SevenNet-l3i5 (machine-learned potential) run on Al5CuNbW in P4/mmm, tetragonal finished: cell volume V (8 atoms) = 120.8 Å³
r2SCAN run on S3Se2TeZn6 in R3m, rhombohedral finished: volume of the unit cell (hexagonal axes, Z = 3) = 792.9 Å³
HSE06 run on beta′-AlNi2Ti finished: unit cell volume = 199.5 Å³, number of formula units Z = 4
r2SCAN run on K2PtSe2 in C2/m, monoclinic finished: unit-cell volume = 271.0 Å³, number of atoms in the cell = 10
r2SCAN run on Nb2VAu in Ama2 finished: unit cell volume (16 atoms) = 268.6 Å³, volume per atom = 16.79 Å³
PBEsol run on NOSc2 in I4_1/amd, tetragonal finished: unit cell volume = 174.7 Å³, number of atoms in the cell = 16
r2SCAN run on AsSeTa4 in P4mm, tetragonal finished: cell volume = 112.8 Å³, number of formula units Z = 1
PBE run on BiGeS4Sb in I-4m2, tetragonal finished: unit-cell volume (Z = 2) = 339.0 Å³, volume per atom = 24.21 Å³
r2SCAN run on H4Mg4Pt3 in I4/mmm, tetragonal finished: volume of the unit cell (22 atoms) = 264.9 Å³
PBEsol run on Al3InLa4Zn4 in Pm, monoclinic finished: unit cell volume (12 atoms) = 273.2 Å³
r²SCAN+rVV10 run on Bi6Na5Te12 in P2/m, monoclinic finished: volume of the unit cell (Z = 2) = 1509 Å³, volume per atom = 32.81 Å³
PET-OMat-S (machine-learned potential) run on NaNbO3 in Amm2 finished: cell volume V = 131.0 Å³, number of atoms in the cell = 10